Computed values

We ran r2SCAN on Zn2PdCa8 [C2/m, #12] and found that its E_form is -0.2 eV/atom.

When C15 Zn2Hf is calculated with r2SCAN, the E_form is -0.3 eV/atom.

We ran HSE06 on Zn2Ge3O8 [P4_332, #212] and found that its E_form is -1.7 eV/atom.

We ran PBEsol on Li2LaBiSe4 [P2/m] and found that its E_form is -1.2 eV/atom.